Computed values

yttrium titanium nitride (YTi3N4) (P6_3/mmc) by PBEsol+DMFT → electronic specific heat coefficient C_el/T 8.880 mJ/(mol K²)
calcium iridium iron germanide (CaIrFeGe2) (F222) by PBEsol+DMFT → electronic specific heat coefficient C_el/T 26.250 mJ/(mol K²)
D022 MoNi3 by PBEsol+DMFT → electronic specific heat coefficient C_el/T 10.448 mJ/(mol K²)
TiCo3 intermetallic, (0001) film, ~8 Å thick, outermost Ti replaced by Ta by PBEsol+DMFT → electronic specific heat coefficient C_el/T 31.872 mJ/(mol K²)
vanadium selenide (V3Se4) (P6_3/m), (0001) slab, film thickness 5.0 Å by PBEsol+DMFT → electronic specific heat coefficient C_el/T 32.578 mJ/(mol K²)
N2 Ni1 O1 Pb3 (P4/mmm) by PBEsol+DMFT → electronic specific heat coefficient C_el/T 8.904 mJ/(mol K²)
ScNi2Pt2Au intermetallic (Imm2) by PBEsol+DMFT → electronic specific heat coefficient C_el/T 18.078 mJ/(mol K²)
As1 Ge1 Ti1 (P4/nmm) by PBEsol+DMFT → electronic specific heat coefficient C_el/T 2.925 mJ/(mol K²)
IrCo3 intermetallic (Imm2), under biaxial strain of +0.8% in the (001) plane by PBEsol+DMFT → electronic specific heat coefficient C_el/T 46.08 mJ/(mol K²)
tantalum ruthenium silicide (TaRu5Si4) (P4/mmm), +1.5% biaxial (110) strain at constant perpendicular cell length by PBEsol+DMFT → electronic specific heat coefficient C_el/T 8.47 mJ/(mol K²)
Y2CoAl3 (Cm) by PBEsol+DMFT → electronic specific heat coefficient C_el/T 13.806 mJ/(mol K²)
Zr2TiSn intermetallic (P4/mmm) by PBEsol+DMFT → electronic specific heat coefficient C_el/T 11.728 mJ/(mol K²)